CuYTe2 (P2/m) by r2SCAN => volume 28.0 Å³ per atom
Sr2MgPoO6 (C2/m), neutral O vacancy (3-fold site), 30-atom cell, from the pure elements by HSE06 (remark: doubtful: it includes the strain energy of another functional's geometry) => formation energy 1.89 eV
MgZrRhPd (F-43m) by r2SCAN => states at the Fermi level per eV per atom of its element (Zr 4d) 0.77, states at the Fermi level per eV per atom of its element (Rh 4d) 0.45, states at the Fermi level per eV per atom of its element (Pd 4d) 0.28
melilite-type ZnBa2Ge2OS6 by r2SCAN => electron Frohlich coupling 1.22, electron polaron binding 42 meV, electron polaron mass 0.37 m_e, mean longitudinal polar phonon 34 meV